Simulation summary

When Rb2LaNpSe4 in P2/m is calculated with hybrid DFT (HSE06), the calculated direct band gap is 1.77 eV.